DFT results

CaCN2 (R-3m) / derived from DFT (r²SCAN) / band gap of the r2SCAN starting point for G0W0: 3.99 eV